Simulation summary

[DFT-LDA] Mo₃Ta [Cmmm]: unit cell volume (Z = 2) = 123.9 Å³
[r²SCAN] YSeF [P6₃/mmc]: unit cell volume = 109.8 Å³, number of formula units Z = 2
[MACE-MPA-0 (machine-learned potential)] In₃P₂As [P3m1]: unit cell volume = 165.8 Å³, number of atoms in the cell = 6
[r2SCAN+rVV10] Sc₂CF₂ [Pmmn]: unit cell volume = 128.8 Å³, number of atoms in the cell = 10, volume per atom = 12.88 Å³
[PET-OMAD-S (machine-learned potential)] ZrVC2 [R-3m]: unit cell volume (hexagonal axes, Z = 3) = 127.1 Å³
[r2SCAN+U] CoBO₃ [P6₃/m]: unit cell volume (10 atoms) = 90.40 Å³
[r²SCAN] Zn₃Ge₃N₄ [P-3m1]: unit cell volume = 143.2 Å³, number of atoms in the cell = 10, volume per atom = 14.32 Å³
[r²SCAN] rock salt BaSe [Fm-3m]: unit cell volume (8 atoms) = 293.4 Å³